| crystal | symmetry | method | result |
|---|---|---|---|
| PdSi3P4 | #121 | r2SCAN+rVV10 | volume of the unit cell 290.2 Å³; number of atoms in the cell 16 |
| Ta8AlP3 | P422 | r2SCAN meta-GGA | cell volume V 189.6 Å³; number of atoms in the cell 12 |
| α-LiAlO2 | R-3m | r2SCAN+D3(BJ) | unit cell volume (hexagonal axes, 12 atoms) 95.99 Å³; volume per atom 7.999 Å³ |
| α-zirconium monosilicide | - | r2SCAN meta-GGA | unit cell volume 141.3 Å³; number of formula units Z 4 |
| cubic Laves phase NbCr2 | - | SevenNet-0 (machine-learned potential) | unit cell volume (Z = 8) 337.5 Å³ |
| Rb2PdS2 | Cmc21 | vdW-DF-C09 | cell volume (Z = 4) 523.3 Å³ |
| intermetallic Ti2TaNbCu8 | #12 | HSE06 hybrid DFT | cell volume (24 atoms) 322.4 Å³ |
| W5Ge3 | I4/mcm | DFT (PBEsol) | unit cell volume (32 atoms) 479.9 Å³; volume per atom 15.00 Å³ |